Compound	Symmetry	Case	Theory	Remark	Result
CsHO	Pnma	N_O defect	hybrid DFT (HSE06)	-	trap level E_t − E_v (0/1+) 1.35 eV; trap depth E_c − E_t (0/1+) 4.07 eV; trap level E_t − E_v (1−/0) 3.45 eV; trap depth E_c − E_t (1−/0) 1.97 eV
B4Co5Hf2	Fmmm	-	DFT (r2SCAN)	-	5d orbital population per Hf atom (occupied states) 2.9; occupied Hf 5d band centre relative to E_F -3.23 eV; 3d orbital population per Co atom (occupied states) 7.8; occupied Co 3d band centre relative to E_F -2.58 eV; 2p orbital population per B atom (occupied states) 2.6; occupied B 2p band centre relative to E_F -4.36 eV
amorphous Al0.9Si0.1O1.33N0.15 on 4H-SiC	-	-	dielectric-dependent PBE0	a learned potential made the glass	theoretical insulator band gap 6.582 eV
I6PtRb2(110)	Fm-3m	-	DFT (r2SCAN)	-	γ_surf 0.10 J/m²
Ni6CuZn3	P21/m	-	DFT (r2SCAN)	-	formation energy per atom -0.11 eV atom⁻¹
VMoxP1−xO5 (x = 0.25)	P4/n	randomly mixed alloy	r2SCAN+U+rVV10	-	formation energy per atom -2.29 eV atom⁻¹
AlIrSc2	Fm-3m	Ta_Sc defect, 1 of 16 replaced	DFT-PBEsol	-	density of states within about 0.4 eV of the Fermi energy 0.489 states/eV per atom
CrO3V	R-3	-	r2SCAN+U	-	m_e* 6.90 m₀
chalcopyrite BeSiAs2	I-42d	temperature: 600	Boltzmann equation in r2SCAN	-	orientation-averaged phonon thermal conductivity at 600 K from r²SCAN Boltzmann transport calculations 48.86 W/mK; lowest directional κ_L at 600 K (r2SCAN, phonon BTE) 48.63 W/mK; κ_L anisotropy (max/min) at 600 K from the r²SCAN phonon BTE 1.01; average relative linewidth ⟨Γ/ω⟩ at 600 K from the r2SCAN phonon Boltzmann equation 0.62 %; fractional contribution of intermode tunnelling to κ_ph at T = 600 K from the phonon Boltzmann equation in r2SCAN 0.85 %
Ca2S4Si	Fddd	-	DFT (r2SCAN)	-	main component V_zz of the EFG tensor at Ca -2.45 ×10²¹ V/m²; EFG asymmetry (Ca) 0.07; magnitude of the Ca quadrupole coupling constant 2.42 MHz; highest ν_NQR(Ca) 0.518 MHz; main component V_zz of the EFG tensor at Si 0.94 ×10²¹ V/m²; EFG asymmetry (Si) 0.41
Pb8Se5Te3	R-3m	Li substituting for Pb (site 2 of 4), 12.5% Li	DFT (r2SCAN)	doubtful	lattice parameter c 86.94 Å
CoZn	P4/mmm	(110) surface	DFT (r2SCAN)	-	γ_surf 1.69 J/m²
Ag2Cr2MnS6(010)	C2/m	thickness t = 15.4 Å	DFT (LDA)	-	surface EA 5.08 eV
CsLiS3Th	Cmcm	-	r2SCAN+rVV10	-	effective electron mass in the c direction 0.65 m₀; electron effective mass along [100] 0.75 m₀; electron effective mass along b 9.3 m₀
ILaTl	R-3m	-	r2SCAN shifted to the HSE06 gap + spin-orbit coupling	-	theoretical optical absorption onset relative to E_g 0.57 eV; threshold energy for direct absorption of 10 per micrometer 1.38 eV; direct contribution to the absorption coefficient at 589 nm 35 per μm; ideal solar cell efficiency η (thickness L = 0.5 μm, direct absorption) 7.4 %
Pt2B(10-10) (P63/mmc) grown on NdSF(001) (P4/nmm)	-	-	r2SCAN+rVV10	-	shortest film–substrate distance 1.93 Å; interface dipole potential step ΔV 0.64 eV